Simulation summary

[r2SCAN+rVV10 with HSE06 band edges] ZrSSe on Mo0.75W0.25Te2 (remark: unreliable, as it has next to no gap; this method failed a lab check: barrier for holes): ΔEv (bottom layer relative to the top layer) = 1.16 eV
[r2SCAN+rVV10 with HSE06 band edges] Mg(OH)2 on WSTe (remark: this method failed a lab check: barrier for holes): ΔEv (bottom layer relative to the top layer) = 1.09 eV